Simulation summary

Q: What does PBEsol+DMFT give for Al<sub>2</sub>AgTi (space group P4mm, No. 99)?
A: The electronic heat capacity coefficient γ is 5.744 mJ/(mol K²).

Q: What does r²SCAN give for Sn<sub>6</sub>YSr<sub>3</sub> (space group R-3c, No. 167)?
A: The energy above hull is 69 meV/atom, the cohesive energy is 3.53 eV/atom, the states at Fermi level is 0.52 per eV per atom, the unenhanced Sommerfeld coefficient is 12.2 mJ/(mol K²), the density is 5.60 g/cm³ and the formation energy with spin-orbit coupling is -0.626 eV/atom.

Q: What does r²SCAN give for NiLaSi (space group I4<sub>1</sub>md, No. 109)?
A: The vibrational entropy (50 K) is 12.0 J/(mol K), the vibrational entropy (100 K) is 37.2 J/(mol K), the vibrational entropy (200 K) is 77.4 J/(mol K), the vibrational entropy (298 K) is 104.7 J/(mol K), the vibrational entropy (600 K) is 155.1 J/(mol K) and the vibrational entropy (1000 K) is 192.9 J/(mol K).

Task: estimate the PBEsol+DMFT result for MoHfC<sub>2</sub> (space group P6<sub>3</sub>/mmc, No. 194).
Answer: electronic heat capacity coefficient γ 0.288 mJ/(mol K²)

Task: estimate the r²SCAN result for BaAl2Te4 (space group I422).
Answer: lowest optical phonon at the zone centre (negative if imaginary) 30.37 cm⁻¹, mean linear thermal expansion coefficient at 300 K 14.72 10⁻⁶/K, thermal expansion coefficient across the c axis at 300 K 18.45 10⁻⁶/K, thermal expansion coefficient along the c axis at 300 K 7.266 10⁻⁶/K, mean Grüneisen parameter at 300 K 0.971 and heat capacity at constant pressure at 300 K 166.95 J/(mol K)

Task: estimate the r2SCAN+rVV10 result for Sr8As3P2 (space group Cmmm).
Answer: energy above hull 102 meV/atom, cohesive energy 3.63 eV/atom, states at Fermi level 0.18 per eV per atom, unenhanced Sommerfeld coefficient 5.6 mJ/(mol K²) and density 3.96 g/cm³

Task: estimate the PBEsol+DMFT result for MoW<sub>2</sub> (space group Cmcm, No. 63).
Answer: electronic heat capacity coefficient γ 3.639 mJ/(mol K²)

Task: estimate the PBEsol+DMFT result for GaNiMo<sub>4</sub>S<sub>8</sub> (space group F-43m, No. 216) (constrained to the Cr<sub>4</sub>NiGaS<sub>8</sub> lattice).
Answer: electronic heat capacity coefficient γ 35.70 mJ/(mol K²)

Task: estimate the PBEsol+DMFT result for VSe (space group P-6m2, No. 187).
Answer: electronic heat capacity coefficient γ 7.902 mJ/(mol K²)

Task: estimate the PBEsol+DMFT result for Ni6InSb (space group P-6m2).
Answer: electronic heat capacity coefficient γ 16.016 mJ/(mol K²)

Q: What does r²SCAN give for Au<sub>9</sub>In<sub>4</sub>:Sn (5 Sn_In per 16 In sites) (remark: it fails the test of stability)?
A: The volume change on forming from the elements is -2.29 %, the heat of formation is -0.1231 eV/atom and the energy above competing phases is 0.0342 eV/atom.

Task: estimate the r²SCAN result for AuLi<sub>3</sub>O<sub>3</sub> (space group P4<sub>2</sub>/mnm, No. 136).
Answer: vibrational entropy (50 K) 9.8 J/(mol K), vibrational entropy (100 K) 30.1 J/(mol K), vibrational entropy (200 K) 77.0 J/(mol K), vibrational entropy (298 K) 121.8 J/(mol K), vibrational entropy (600 K) 224.0 J/(mol K) and vibrational entropy (1000 K) 308.7 J/(mol K)

Task: estimate the PBEsol+DMFT result for ZrNbV2Ge2 (space group P4mm).
Answer: electronic heat capacity coefficient γ 7.986 mJ/(mol K²)

In the lab, HfN (Fm-3m) shows a superconducting temperature of 6.6 K (cubic, combustion-synthesized powder) and a Sommerfeld coefficient of 2.72 mJ/(mol K²) (B1, low-temperature specific heat).
Task: estimate the Eliashberg theory (on r2SCAN's linear response, with PBEsol's spin-orbit correction) result for rock-salt HfN (space group Fm-3m) (spin-orbit: if heavy).
Answer: superconducting temperature by isotropic Eliashberg theory 13.3 K, superconducting temperature by anisotropic Eliashberg theory in r2SCAN, with any correction for spin-orbit coupling 14.0 K, electron-phonon coupling λ 0.97, logarithmic mean energy of the phonons that couple in r2SCAN, with any correction for spin-orbit coupling 22.2 meV, Sommerfeld coefficient γ in r2SCAN, with any correction for spin-orbit coupling 2.75 mJ/(mol K²) and London penetration depth without defects in r2SCAN, with any correction for spin-orbit coupling 30 nm

Task: estimate the r²SCAN result for Sn<sub>3</sub>InPt<sub>2</sub>Ca<sub>2</sub> (space group Cm, No. 8).
Answer: energy above hull 1 meV/atom, cohesive energy 4.26 eV/atom, states at Fermi level 0.33 per eV per atom, unenhanced Sommerfeld coefficient 6.16 mJ/(mol K²), density 8.58 g/cm³ and formation energy with spin-orbit coupling -0.780 eV/atom

Q: What does r²SCAN give for GaRhRuTi (space group F-43m, No. 216)?
A: The isochoric heat capacity (50 K) is 15.2 J/(mol K), the isochoric heat capacity (100 K) is 52.8 J/(mol K), the isochoric heat capacity (200 K) is 83.2 J/(mol K), the isochoric heat capacity (298 K) is 92.0 J/(mol K), the isochoric heat capacity (600 K) is 97.6 J/(mol K) and the isochoric heat capacity (1000 K) is 99.2 J/(mol K).

Q: What does r2SCAN+U give for WP<sub>3</sub>O<sub>9</sub> (space group Cc, No. 9)?
A: The vibrational entropy (50 K) is 20 J/(mol K), the vibrational entropy (100 K) is 61 J/(mol K), the vibrational entropy (200 K) is 143 J/(mol K), the vibrational entropy (298 K) is 214 J/(mol K), the vibrational entropy (600 K) is 382 J/(mol K) and the vibrational entropy (1000 K) is 530 J/(mol K).

Task: estimate the PBEsol+DMFT result for RhLaMgSi<sub>2</sub> (space group I-4m2, No. 119).
Answer: electronic heat capacity coefficient γ 4.195 mJ/(mol K²)

Q: What does PBEsol+DMFT give for VMo<sub>2</sub>N<sub>3</sub> (space group Amm2, No. 38)?
A: The electronic heat capacity coefficient γ is 8.670 mJ/(mol K²).

Q: What does r²SCAN give for GaZn<sub>3</sub>La<sub>4</sub> (space group R-3m, No. 166)?
A: The energy above hull is 18 meV/atom, the cohesive energy is 3.28 eV/atom, the states at Fermi level is 1.11 per eV per atom, the unenhanced Sommerfeld coefficient is 21.04 mJ/(mol K²) and the density is 6.42 g/cm³.

Q: What does PBEsol+DMFT give for a (100)-oriented SnNbTa surface (space group I4mm, No. 107) (3.5-Å-thick slab)?
A: The electronic heat capacity coefficient γ is 6.144 mJ/(mol K²).

Q: What does r²SCAN give for In<sub>9</sub>YLa<sub>2</sub> (space group P4/mmm, No. 123)?
A: The energy above hull is 5 meV/atom, the cohesive energy is 3.37 eV/atom, the states at Fermi level is 0.48 per eV per atom, the unenhanced Sommerfeld coefficient is 13.6 mJ/(mol K²) and the density is 7.38 g/cm³.

Q: What does r2SCAN+rVV10 give for ScSbTe3 (space group Pnma)?
A: The isochoric heat capacity (50 K) is 61.0 J/(mol K), the isochoric heat capacity (100 K) is 97.5 J/(mol K), the isochoric heat capacity (200 K) is 116.5 J/(mol K), the isochoric heat capacity (298 K) is 121.0 J/(mol K), the isochoric heat capacity (600 K) is 123.5 J/(mol K) and the isochoric heat capacity (1000 K) is 124.5 J/(mol K).

Task: estimate the PET-MAD, harmonic, on a structure that the potential relaxed and DFT didn't result for AlSi<sub>3</sub>N<sub>5</sub> (space group P2<sub>1</sub>/m, No. 11).
Answer: ratio of the lowest phonon gap's upper edge to its lower (1 if there is no gap) by a learned potential 1, zero-point energy by a learned potential 109.6 meV per atom and vibrational entropy at 298 K by a learned potential 83.7 J/(mol K)